the study of a defect (r²SCAN, against HSE06's band edges, with one trapped carrier's self-interaction removed) predicts that Na substituting for Ca (NaCa) in Ca5Ge3O11 in C2/m, monoclinic has an impurity formation energy for a Fermi level at the center of the band gap of 0.33 eV.